DFT results

r²SCAN+rVV10 run on LiAlHO (space group P3) finished: conventional cell volume = 655.9 Å³, number of formula units Z = 18
GGA-PBE run on orthorhombic Lu3Mn2CoSn6 (space group Cmmm) finished: conventional cell volume = 1014 Å³, number of atoms in the cell = 48
SG4 run on tetragonal V7Ir (space group I4/mmm) finished: conventional cell volume = 208.1 Å³, number of atoms in the cell = 16, volume per atom = 13.01 Å³
HSE run on cubic BaZrO3 (space group Pm-3m) finished: conventional cell volume (5 atoms) = 73.67 Å³
r²SCAN+rVV10 run on rhombohedral NaY2PaSe6 (space group R3) finished: conventional cell volume (hexagonal axes) = 862.2 Å³, number of atoms in the cell = 30
r²SCAN+U+rVV10 run on rhombohedral K2MnGeBr6 (space group R-3) finished: conventional cell volume (hexagonal axes, 30 atoms) = 907.8 Å³
GGA-PBE run on LiCdGaF6 (space group P-31c) finished: conventional cell volume = 215.5 Å³, number of formula units Z = 2
r²SCAN run on orthorhombic SnGe5Si2 (space group Cmm2) finished: conventional cell volume = 375.9 Å³, number of formula units Z = 2